Computed values

ScMgSn2 (I4/mmm) was studied in r2SCAN meta-GGA, where its E_hull equals 104 meV atom⁻¹, its energy of cohesion equals 3.41 eV per atom, its electronic DOS g(EF) equals 0.57 per eV per atom, its Sommerfeld parameter γ from the bare DOS at EF equals 5.40 mJ/(mol K²), its crystallographic density Dx equals 5.63 g/cm³ and its spin-orbit-corrected formation energy per atom equals -0.344 eV per atom.
orthorhombic Pt5RhNi2 (Pbam, no. 55) was studied in r2SCAN meta-GGA, where its E_hull equals 24 meV atom⁻¹, its energy of cohesion equals 5.47 eV per atom, its electronic DOS g(EF) equals 1.22 per eV per atom, its Sommerfeld parameter γ from the bare DOS at EF equals 23.04 mJ/(mol K²), its crystallographic density Dx equals 17.59 g/cm³ and its spin-orbit-corrected formation energy per atom equals -0.071 eV per atom.
Within r2SCAN+rVV10, orthorhombic Ba6As3O (Cmc21, no. 36) is found to have an isochoric molar heat capacity at 50 K of 139 J/(mol K), an isochoric molar heat capacity at 100 K of 203 J/(mol K), an isochoric molar heat capacity at 200 K of 234 J/(mol K), an isochoric molar heat capacity at 298 K of 242 J/(mol K), an isochoric molar heat capacity at 600 K of 248 J/(mol K) and an isochoric molar heat capacity at 1000 K of 249 J/(mol K).
CuSi (Pnma) was studied in r2SCAN meta-GGA, where its E_hull equals 127 meV atom⁻¹, its energy of cohesion equals 4.21 eV per atom, its electronic DOS g(EF) equals 0.13 per eV per atom, its Sommerfeld parameter γ from the bare DOS at EF equals 0.62 mJ/(mol K²) and its crystallographic density Dx equals 5.62 g/cm³.
monoclinic Ba6TeSe3Cl2 (C2/m, no. 12) was studied in r2SCAN+rVV10, where its E_hull equals 17 meV atom⁻¹, its energy of cohesion equals 4.51 eV per atom, its electronic DOS g(EF) equals 0.33 per eV per atom, its Sommerfeld parameter γ from the bare DOS at EF equals 9.4 mJ/(mol K²), its crystallographic density Dx equals 4.89 g/cm³ and its spin-orbit-corrected formation energy per atom equals -2.296 eV per atom.
orthorhombic ZnLa3O (Imma, no. 74) was studied in r2SCAN+rVV10, where its isochoric molar heat capacity at 50 K equals 58.0 J/(mol K), its isochoric molar heat capacity at 100 K equals 90.0 J/(mol K), its isochoric molar heat capacity at 200 K equals 111.5 J/(mol K), its isochoric molar heat capacity at 298 K equals 118.0 J/(mol K), its isochoric molar heat capacity at 600 K equals 123.0 J/(mol K) and its isochoric molar heat capacity at 1000 K equals 124.0 J/(mol K).
Within r2SCAN meta-GGA, orthorhombic TiGeSi (Cmcm, no. 63) is found to have an isochoric molar heat capacity at 50 K of 9.0 J/(mol K), an isochoric molar heat capacity at 100 K of 32.4 J/(mol K), an isochoric molar heat capacity at 200 K of 58.2 J/(mol K), an isochoric molar heat capacity at 298 K of 66.6 J/(mol K), an isochoric molar heat capacity at 600 K of 72.6 J/(mol K) and an isochoric molar heat capacity at 1000 K of 74.1 J/(mol K).
murdochite-type MnNi6O8 was studied in r2SCAN+U, quasi-harmonic to first order, at constant pressure, with the electrons' part, if any, where its Cp(300 K) from r2SCAN+U equals 296 J/(mol K).